First-principles data

- trigonal Ba2GeBr6 (#157): r2SCAN, of the electrons alone, at long wavelengths birefringence δ 0.049, refr. index 2.000
- rhombohedral MoPo3O9 (#148): r2SCAN, of the electrons alone, at long wavelengths birefringence δ 0.223, refr. index 2.563
- La2O2(SO4) (C2/c): r2SCAN, of the electrons alone birefringence δ 0.073, refr. index 1.894
- monoclinic AgTaOCl4 (#5): r2SCAN, of the electrons alone, at long wavelengths birefringence δ 0.271, refr. index 2.045